Q: What does r2SCAN give for La2MnPt3As4 (P-4m2) (no spin)?
A: The V/N is 19.1 Å³/atom.

Task: estimate the r2SCAN result for tetragonal Ni₄ScBaP₄ (P4/mmm).
Answer: V/N 15.6 Å³/atom